Simulation summary

At the r2SCAN level, ScPtSi2 [Cmcm] shows a mean interband ε2 from 800 to 2500 nm of 28.

At the Boltzmann equation in PET-MAD, on a structure that the potential relaxed and DFT didn't level, hexagonal Zn2W3O8 [P6_3mc] (temperature: 300, grain: 50) shows a mean lattice thermal conductivity in grains of 50 nm at 300 K by the Boltzmann equation in a learned potential of 4.71 W/(m K).

At the r2SCAN level, cubic ScTaFeRu [F-43m] shows an interband ε2 (0.5 eV) of 77, an interband ε2 (0.75 eV) of 47, an interband ε2 (1 eV) of 34, an interband ε2 (1.25 eV) of 28, an interband ε2 (1.5 eV) of 25 and an interband ε2 (2 eV) of 23.

At the r2SCAN+rVV10 level, tetragonal TbHoO2Br2 [P4mm] shows an electron mass (in the ab plane) of 0.47 m_e and an electron mass (along c) of 1.1 m_e.

According to r2SCAN+D3(BJ), the (1 1 1) surface plane of L12 TaRh3 (8.9 Å thick layer) has a surface energy of 3.14 J/m².

At the r2SCAN+rVV10 level, triclinic PbTiI6 [P-1] shows a density of 5.61 g/cm³, an energy above competing phases of 17 meV/atom and a cohesive energy of 2.88 eV/atom.

At the r2SCAN+rVV10 level, KAuHfTe3 [P21/m] shows a formation energy of -0.87 eV per atom.

According to r2SCAN+D3(BJ), a freestanding sheet of orthorhombic Sn3ZnO4 [Amm2] (1-layer slab) has a cleavage energy of 0.40 J/m².

At the r2SCAN level, Ba2PtH6 [Cmce] shows a nearest neighbours (Pt–H) of 1.65 Å and a nearest neighbours (Ba–H) of 2.64 Å.

At the HSE06 level, triclinic C12H9Cl3N2Sn [P-1] shows a computed band gap of 2.48 eV.

According to r2SCAN, monoclinic Nb2V4Co3N3 [C2/c] has a magnetisation of 0.46 T and a spin polarisation at Fermi level of 7 %.

At the r2SCAN level, monoclinic ZrPdSi3 [P2/m] shows a quadrupole coupling size (Pd) of 52.6 MHz and a highest NQR line (Pd) of 14.2 MHz.